Sr2Pt3In4 [P-62m, hexagonal] | r²SCAN | volume of the conventional unit cell (Z = 4) 853.2 Å³ | volume per atom 23.70 Å³
Pb3V2O8Cl2 [P2/c] | r2SCAN+rVV10 | volume of the conventional unit cell (30 atoms) 437.1 Å³